Computed values

With GGA-PBE, we obtain for TaTi (Pm$\bar{3}$m, #221) a unit cell volume (2 atoms) of 35.06 Å³.

Calculations on GeSn$_3$O$_8$ (P2/m, #10) with PET-OMat-S (machine-learned potential) yield a unit cell volume of 142.8 Å³ and a number of formula units Z of 1.

With r2SCAN meta-GGA, we obtain for Ru$_3$BaO$_{12}$ (R3c, #161) a unit cell volume (hexagonal axes, 96 atoms) of 2127 Å³.

With GGA-PBEsol, we obtain for AlAuS$_2$ (P4$_2$/m, #84) (remark: doubtful: it relaxed to a cell whose proportions differ from the given one's by over 8%) a unit cell volume (8 atoms) of 200.1 Å³.

Calculations on Rh$_3$Pu (Pm$\bar{3}$m, #221) with PET-OMat-S (machine-learned potential) yield a unit cell volume of 65.61 Å³ and a number of atoms in the cell of 4.

Calculations on InAgHf (F$\bar{4}$3m, #216) with r2SCAN meta-GGA yield a unit cell volume of 265.1 Å³ and a number of atoms in the cell of 12.

With rVV10, we obtain for FeSi-type CoSi a unit cell volume (Z = 4) of 88.16 Å³.

Calculations on BiSc$_6$As$_2$Se$_3$ (C2/m, #12) with r2SCAN meta-GGA yield a unit cell volume (Z = 2) of 516.5 Å³ and a volume per atom of 21.52 Å³.